compound & symmetry & method & result \\
\hline
monoclinic Sn3AsS6 & P21/m, No. 11 & r²SCAN+rVV10 & DOS at E_F with SOC 0.23 per eV per atom \\
Mg2PdSn2 & C2/m & r²SCAN & DOS at E_F with SOC 0.26 per eV per atom \\
NiIr3 & C2/m & r²SCAN & DOS at E_F with SOC 0.98 per eV per atom; atomisation energy per atom including spin-orbit effects 5.93 eV/atom \\
Y5IrTe4 & I4/mmm & r²SCAN+rVV10 & DOS at E_F with SOC 0.50 per eV per atom \\
Pt2RhSi & C2/m & r²SCAN & DOS at E_F with SOC 0.68 per eV per atom; atomisation energy per atom including spin-orbit effects 5.59 eV/atom \\
hexagonal GdPtAs & P63/mmc, No. 194 & r²SCAN & DOS at E_F with SOC 0.19 per eV per atom \\
tetragonal Sc2MnPt9 & P4/mmm, No. 123 & r²SCAN & DOS at E_F with SOC 0.80 per eV per atom; atomisation energy per atom including spin-orbit effects 5.68 eV/atom \\
K2U2HfSe6 & C2/m & r²SCAN+rVV10 & DOS at E_F with SOC 0.07 per eV per atom \\